Simulation summary

Sc3Pd12Ga (P4/mmm) by r²SCAN → bare Drude plasma energy 3.81 eV, minimum unscreened ħω_p over polarizations 3.15 eV, energy of the lowest plasmon mode 9.16 eV, opaque-surface solar absorptance α$_{sol}$ 43 %, VLT (10 nm film) 12 %, width of the energy range where the principal components of Re ε differ in sign 0.00 eV